Simulation summary

crystal  space group  method  cell volume (hexagonal axes) [Å³]  number of formula units Z
Tl3NS3  R3m  PET-MAD-S 1.6 (machine-learned potential)  513.6  3